First-principles data

compound & symmetry & system & theory & remark & result \\
\hline
Ba2InSbSe5 & Cmc21 & Sb on In's site & HSE & further charges may be stable; By its imaginary polar vibration the perfect crystal would distort at 0 K, and these numbers are for the undistorted form & transition level above valence band (+2/+1) 0.47 eV; transition level below conduction band (+2/+1) 1.01 eV; transition level above valence band (+1/0) 0.53 eV; transition level below conduction band (+1/0) 0.95 eV \\
NiMgLa₂O₆ & R3̄ & Ni vacancy defect & r²SCAN with HSE06 band edges & further charges may be stable & transition level above valence band (-2/-3) 1.41 eV; transition level below conduction band (-2/-3) 1.26 eV; transition level above valence band (-3/-4) 1.56 eV; transition level below conduction band (-3/-4) 1.11 eV \\
CdCu₂SiSe₂S₂ & C2 & F incorporated on the S sublattice & DD-RSH-CAM & - & transition level above valence band (+1/-1) 2.18 eV; transition level below conduction band (+1/-1) 0.23 eV \\
HfMgN₂ & I4₁/amd & S incorporated on the N sublattice & r²SCAN with HSE06 band edges & - & transition level above valence band (+1/0) 1.78 eV; transition level below conduction band (+1/0) 0.00 eV \\
ScCuS₂ & P3m1 & Cl incorporated on the S sublattice, site 1a at 0 0 0.62 & r²SCAN with HSE06 band edges & - & transition level above valence band (+1/0) 1.86 eV; transition level below conduction band (+1/0) 0.03 eV \\
P₂Te₂O₉ & Cc & C incorporated on the O sublattice, site 4a at 0.07 0.09 0.17 & HSE & further charges may be stable & transition level above valence band (+4/+3) 1.49 eV; transition level below conduction band (+4/+3) 3.58 eV; transition level above valence band (+3/+2) 1.68 eV; transition level below conduction band (+3/+2) 3.39 eV; transition level above valence band (+2/-1) 2.69 eV; transition level below conduction band (+2/-1) 2.38 eV \\
amorphous O₀.₄₅₄₅Hf₀.₁₈₁₈Si₀.₁₈₁₈N₀.₁₈₁₈ & - & P incorporated on the Si site, mean over sites & r²SCAN & the same calculation in HSE06 failed its lab check in oxides; a learned potential made the glass & transition level above valence band (+1/0) 3.04 eV; transition level above valence band (0/-1) 1.90 eV; transition level above valence band (+1/-1) 2.47 eV \\
BeHgTe₂ & I4̄2d & Hg self-interstitial & r²SCAN+rVV10 with HSE06 band edges & further charges may be stable & transition level above valence band (+2/0) 1.00 eV; transition level below conduction band (+2/0) 0.91 eV \\
gamma-GaSe & R3m & As on Se's site, site 3a at 0 0 0.48 & r²SCAN+rVV10 with HSE06 band edges & - & transition level above valence band (0/-1) 0.06 eV; transition level below conduction band (0/-1) 1.78 eV \\
ordered MgTe₀.₅S₀.₅ & P3m1 & H at an interstitial site & DD-RSH-CAM & - & transition level above valence band (+1/-1) 1.71 eV; transition level below conduction band (+1/-1) 1.38 eV \\
BaAsSe₃ & P2₁/c & Se vacancy defect, site 4e at 0.36 0.5 0.27 & r²SCAN+rVV10 with HSE06 band edges & further charges may be stable & transition level above valence band (+1/0) 0.24 eV; transition level below conduction band (+1/0) 2.18 eV \\
M-type TaHoO₄ & - & Ho vacancy defect & r²SCAN with HSE06 band edges & 4f levels left out & transition level above valence band (-2/-3) 1.37 eV; transition level below conduction band (-2/-3) 4.35 eV \\
ordered Hf₀.₅Ti₀.₅O₂ & P1̄ & H at an interstitial site & HSE & further charges may be stable & transition level above valence band (+1/0) 3.85 eV; transition level below conduction band (+1/0) 1.11 eV \\
ordered Hf₀.₅Zr₀.₅O₂ & Pc & La–W complex (La(Zr)–W(Hf)), an ordered alloy & PBE0 & some electrons of La_Zr–W_Hf(-5) may be the host's own; La_Zr–W_Hf(-5) may not be converged; La_Zr–W_Hf(-7) may not be converged; some electrons of La_Zr–W_Hf(-7) may be the host's own; the host may rearrange around La_Zr–W_Hf(-7) & transition level above valence band (-5/-7) 5.98 eV \\
ordered In₀.₂₅Al₀.₇₅As & P4̄3m & As-on-In antisite defect & HSE & - & transition level above valence band (+2/+1) 0.71 eV; transition level below conduction band (+2/+1) 1.47 eV; transition level above valence band (+1/0) 1.12 eV; transition level below conduction band (+1/0) 1.06 eV; transition level above valence band (0/-1) 2.15 eV; transition level below conduction band (0/-1) 0.03 eV \\
CdCu₂GeTeSe₃ & Cm & N incorporated on the Te sublattice & DD-RSH-CAM & - & transition level above valence band (0/-1) 0.04 eV; transition level below conduction band (0/-1) 1.02 eV \\
ZrS2 & P63mc & Al on Zr's site & HSE & - & transition level above valence band (+1/-1) 0.42 eV; transition level below conduction band (+1/-1) 1.37 eV \\
GaScCu₂O₄ & P3̄m1 & H at an interstitial site & HSE & - & transition level above valence band (+1/0) 0.77 eV; transition level below conduction band (+1/0) 1.75 eV; transition level above valence band (0/-1) 2.17 eV; transition level below conduction band (0/-1) 0.36 eV \\
orthorhombic TaBiO₄ & - & W incorporated on the Ta sublattice & HSE & - & transition level above valence band (+1/0) 3.44 eV; transition level below conduction band (+1/0) 1.01 eV \\
CaSnO3 & Pnma & V on Sn's site & r²SCAN with HSE06 band edges & - & transition level above valence band (+1/0) 2.77 eV; transition level below conduction band (+1/0) 1.42 eV; transition level above valence band (0/-1) 3.64 eV; transition level below conduction band (0/-1) 0.55 eV \\
La₂Si₂O₇ & C2/m & Cl incorporated on the O sublattice, site 8j at 0.23 0.14 0.23 & DD-RSH-CAM & - & transition level above valence band (+1/-1) 6.12 eV; transition level below conduction band (+1/-1) 2.01 eV \\
Bi3Al5O12 & Ia-3d & interstitial Bi & r²SCAN with HSE06 band edges & - & transition level above valence band (+3/+1) 2.85 eV; transition level below conduction band (+3/+1) 1.51 eV; transition level above valence band (+1/-1) 2.90 eV; transition level below conduction band (+1/-1) 1.46 eV \\
CuLiO & I4/mmm & Mg incorporated on the Li sublattice & r²SCAN with HSE06 band edges & - & transition level above valence band (+1/0) 2.13 eV; transition level below conduction band (+1/0) 0.16 eV \\
C₁₃H₁₁ClCuN₃ & Cmc2₁ & H vacancy defect, site 8b at 0.1 0.19 0.55 & HSE & further charges may be stable & transition level above valence band (0/-1) 1.45 eV; transition level below conduction band (0/-1) 1.02 eV \\
MgNa₂Si₅O₁₂ clinopyroxene & - & Mg-on-Si antisite defect, site 2f at 0.5 0.85 0.25 & r²SCAN with HSE06 band edges & further charges may be stable & transition level above valence band (-1/-2) 2.47 eV; transition level below conduction band (-1/-2) 4.53 eV \\
VCa₂O₄Cl & Pbcm & vanadium-on-Ca antisite defect, site 4d at 0.36 0.53 0.25 & HSE & - & transition level above valence band (+2/+1) 1.02 eV; transition level below conduction band (+2/+1) 3.91 eV; transition level above valence band (+1/0) 2.87 eV; transition level below conduction band (+1/0) 2.06 eV; transition level above valence band (0/-1) 3.97 eV; transition level below conduction band (0/-1) 0.96 eV \\
C₆H₃Cl₂OTl & P2₁/c & F incorporated on the O sublattice & r²SCAN+rVV10 with HSE06 band edges & - & transition level above valence band (+1/-1) 1.80 eV; transition level below conduction band (+1/-1) 1.98 eV \\
Ca2Ge & Pnma & Ca vacancy, site 4c at 0.02 0.25 0.18 & HSE & - & transition level above valence band (0/-1) 0.00 eV; transition level below conduction band (0/-1) 0.74 eV; transition level above valence band (-1/-2) 0.04 eV; transition level below conduction band (-1/-2) 0.70 eV \\
AlGaInSb₃ & Imm2 & Ni incorporated on the Ga sublattice & r²SCAN+rVV10 with HSE06 band edges & - & transition level above valence band (0/-1) 0.15 eV; transition level below conduction band (0/-1) 0.80 eV; transition level above valence band (-1/-2) 0.74 eV; transition level below conduction band (-1/-2) 0.20 eV \\
cubic Sc2O3 & Ia-3 & F on O's site next to a vacancy of O & r²SCAN & - & transition level above valence band (+3/+2) 2.45 eV; transition level above valence band (+2/+1) 3.25 eV; transition level above valence band (+1/0) 4.19 eV; transition level above valence band (0/-1) 4.59 eV; transition level above valence band (-1/-3) 4.81 eV \\
Te₂SO₇ & Pmn2₁ & C incorporated on the O sublattice, site 2a at 0 0.36 0.22 & HSE & The perfect crystal gains by a distortion that a defect or a carrier set off in another calculation, so it is probably unstable at 0 K, and these numbers are for the undistorted form & transition level above valence band (+2/0) 2.09 eV; transition level below conduction band (+2/0) 2.36 eV; transition level above valence band (0/-1) 2.28 eV; transition level below conduction band (0/-1) 2.17 eV; transition level above valence band (-1/-2) 2.42 eV; transition level below conduction band (-1/-2) 2.03 eV \\
alpha-Al₂O₃ & - & Cl–Si complex (Cl(O)–Si(Al)) & r²SCAN & - & transition level above valence band (+2/0) 5.32 eV; transition level above valence band (0/-1) 6.35 eV \\